- RhSrLiF6 (P312): r²SCAN energy above hull 2 meV/atom, cohesive energy 4.51 eV/atom, density 4.16 g/cm³
- RhPd3Te8 (C2/m): r2SCAN+rVV10 electrons per atom (filled shells, Te 5p) 4.1, band centre from the Fermi level (filled shells, Te 5p) -3.43 eV
- Sc3As2P (P-3m1): r²SCAN states at the Fermi level 0.11 per eV per atom
- IrMo (R-3m): GGA-PBEsol (remark: doubtful: two programs disagree under PBEsol) refractive index at 589 nm 4.117, extinction coefficient at 589 nm 5.072, extinction coefficient at 193 nm 2.905